First-principles data

1. LaZnIn intermetallic (space group P6₃/mmc, hexagonal): r2SCAN unit cell volume (Z = 2) 151.6 Å³, volume per atom 25.27 Å³
2. Cs₃RbMo₂O₈ (cesium rubidium molybdenum oxide) (space group P3̄m1, trigonal): HSE06 volume of the unit cell 327.7 Å³, number of formula units Z 1
3. InAl₂As₂Sb (space group Pm, monoclinic): PBEsol cell volume (Z = 2) 316.1 Å³
4. Ba2Te7O16 (space group C2): HSE06 unit cell volume 1033 Å³, number of atoms in the cell 50, volume per atom 20.66 Å³
5. Mg2Cd3Se5 (space group R-3m): optB88-vdW cell volume V (hexagonal axes, 30 atoms) 689.8 Å³
6. Si₃Ge₅ (space group Cm, monoclinic): MACE-MPA-0 (machine-learned potential) conventional cell volume 370.3 Å³, number of formula units Z 2
7. CaYCo2Ga (space group Imm2): HSE06 volume of the conventional unit cell (10 atoms) 182.8 Å³, volume per atom 18.28 Å³
8. Cu2ZnSnSeTe3 (space group Cm): r2SCAN cell volume V (16 atoms) 435.4 Å³, volume per atom 27.21 Å³
9. Tl₂ZnTe₂ (thallium zinc telluride) (space group I4̄2d, tetragonal): r2SCAN+rVV10 conventional cell volume (Z = 4) 637.8 Å³
10. KInSe2 (space group I-42d): r2SCAN volume of the conventional unit cell 523.8 Å³, number of formula units Z 4
11. MgGeN₂ (space group P3m1, trigonal): PBE unit cell volume (Z = 1) 49.24 Å³
12. NaTaS₅ (sodium tantalum sulfide) (space group P2₁/c, monoclinic): r2SCANh volume of the conventional unit cell 1224 Å³, number of atoms in the cell 56